Simulation summary

DFT (r2SCAN) gives V3GaC (Cmcm) an average on-site harmonic force constant for vanadium of 219 N/m, an average on-site harmonic force constant for gallium of 181 N/m and an average on-site harmonic force constant for carbon of 296 N/m.
r²SCAN+rVV10 gives C4H12O3P2 (C2/c) an average on-site harmonic force constant for carbon of 775 N/m, an average on-site harmonic force constant for hydrogen of 221 N/m, an average on-site harmonic force constant for phosphorus of 857 N/m and an average on-site harmonic force constant for oxygen of 353 N/m.
DFT (r2SCAN) predicts that Pt3In2 (P63/mmc) has an average on-site harmonic force constant for platinum of 150 N/m and an average on-site harmonic force constant for indium of 130 N/m.
r²SCAN+U predicts that Sm2Mo2O7 (I41/a) has an average on-site harmonic force constant for samarium of 194 N/m, an average on-site harmonic force constant for molybdenum of 402 N/m and an average on-site harmonic force constant for oxygen of 189 N/m.
r²SCAN+rVV10 gives SiC2N6H12F6 (bis(guanidinium) hexafluorosilicate) (C2/m, no. 12) an average on-site harmonic force constant for silicon of 624 N/m, an average on-site harmonic force constant for carbon of 998 N/m, an average on-site harmonic force constant for nitrogen of 893 N/m, an average on-site harmonic force constant for hydrogen of 271 N/m and an average on-site harmonic force constant for fluorine of 175 N/m.
DFT (r2SCAN) gives FO3ScTe (Pnna, no. 52) an average on-site harmonic force constant for scandium of 259 N/m, an average on-site harmonic force constant for tellurium of 469 N/m, an average on-site harmonic force constant for oxygen of 213 N/m and an average on-site harmonic force constant for fluorine of 104 N/m.
DFT (r2SCAN) predicts that FLa2NTe (I-4m2, no. 119) has an average on-site harmonic force constant for lanthanum of 156 N/m, an average on-site harmonic force constant for nitrogen of 130 N/m, an average on-site harmonic force constant for tellurium of 54 N/m and an average on-site harmonic force constant for fluorine of 118 N/m.
DFT (r2SCAN) gives AlFe4Si2V (R-3m, no. 166) an average on-site harmonic force constant for vanadium of 262 N/m, an average on-site harmonic force constant for iron of 275 N/m, an average on-site harmonic force constant for aluminum of 222 N/m and an average on-site harmonic force constant for silicon of 210 N/m.
DFT (r2SCAN) gives 6H-AlCaSi an average on-site harmonic force constant for calcium of 64 N/m, an average on-site harmonic force constant for aluminum of 130 N/m and an average on-site harmonic force constant for silicon of 131 N/m.
DFT (r2SCAN) predicts that eta-diiron carbide has an average on-site harmonic force constant for iron of 204 N/m and an average on-site harmonic force constant for carbon of 241 N/m.
r²SCAN+rVV10 gives CsMnP (P4/nmm, no. 129) an average on-site harmonic force constant for cesium of 41 N/m, an average on-site harmonic force constant for manganese of 107 N/m and an average on-site harmonic force constant for phosphorus of 110 N/m.
DFT (r2SCAN) gives Be3Cd4O12Si3Te (P-43n, no. 218) an average on-site harmonic force constant for cadmium of 133 N/m, an average on-site harmonic force constant for beryllium of 248 N/m, an average on-site harmonic force constant for silicon of 738 N/m, an average on-site harmonic force constant for oxygen of 320 N/m and an average on-site harmonic force constant for tellurium of 123 N/m.
r²SCAN+U predicts that A-site-ordered spinel Cr4FeLiO8 has an average on-site harmonic force constant for lithium of 72 N/m, an average on-site harmonic force constant for iron of 289 N/m, an average on-site harmonic force constant for chromium of 379 N/m and an average on-site harmonic force constant for oxygen of 237 N/m.
DFT (r2SCAN) predicts that Mg3As2 (Ia-3) has an average on-site harmonic force constant for magnesium of 82 N/m and an average on-site harmonic force constant for arsenic of 122 N/m.
r²SCAN+U gives perovskite rubidium manganese trifluoride (Pm-3m, no. 221) an average on-site harmonic force constant for rubidium of 42 N/m, an average on-site harmonic force constant for manganese of 167 N/m and an average on-site harmonic force constant for fluorine of 73 N/m.
r²SCAN+rVV10 gives Al2BaTe4 (P4/nbm, no. 125) an average on-site harmonic force constant for barium of 51 N/m, an average on-site harmonic force constant for aluminum of 134 N/m and an average on-site harmonic force constant for tellurium of 98 N/m.
DFT (r2SCAN) gives Al10Ba3O20Ti (C2/m, no. 12) an average on-site harmonic force constant for barium of 104 N/m, an average on-site harmonic force constant for aluminum of 418 N/m, an average on-site harmonic force constant for titanium of 384 N/m and an average on-site harmonic force constant for oxygen of 270 N/m.
DFT (r2SCAN) predicts that LaYGa2O6 (Pmc21) has an average on-site harmonic force constant for lanthanum of 216 N/m, an average on-site harmonic force constant for yttrium of 201 N/m, an average on-site harmonic force constant for gallium of 269 N/m and an average on-site harmonic force constant for oxygen of 182 N/m.
r²SCAN+rVV10 predicts that MnV2Se4S2 (R3m) has an average on-site harmonic force constant for manganese of 159 N/m, an average on-site harmonic force constant for vanadium of 215 N/m, an average on-site harmonic force constant for selenium of 140 N/m and an average on-site harmonic force constant for sulfur of 96 N/m.
DFT (r2SCAN) predicts that SnP2O7 (stannic pyrophosphate) (P-1, no. 2) has an average on-site harmonic force constant for tin of 466 N/m, an average on-site harmonic force constant for phosphorus of 1040 N/m and an average on-site harmonic force constant for oxygen of 388 N/m.
DFT (r2SCAN) gives Sr3N2 (tristrontium dinitride) (R-3, no. 148) an average on-site harmonic force constant for strontium of 99 N/m and an average on-site harmonic force constant for nitrogen of 81 N/m.
DFT (r2SCAN) gives Ag2MgSiSe3S (Cm) an average on-site harmonic force constant for silver of 49 N/m, an average on-site harmonic force constant for magnesium of 84 N/m, an average on-site harmonic force constant for silicon of 240 N/m, an average on-site harmonic force constant for selenium of 130 N/m and an average on-site harmonic force constant for sulfur of 146 N/m.
DFT (r2SCAN) predicts that pseudowollastonite-type SrGeO3 (C2/c) has an average on-site harmonic force constant for strontium of 106 N/m, an average on-site harmonic force constant for germanium of 600 N/m and an average on-site harmonic force constant for oxygen of 241 N/m.
DFT (r2SCAN) predicts that LiAlCl4 (P21/c) has an average on-site harmonic force constant for lithium of 21 N/m, an average on-site harmonic force constant for aluminum of 268 N/m and an average on-site harmonic force constant for chlorine of 92 N/m.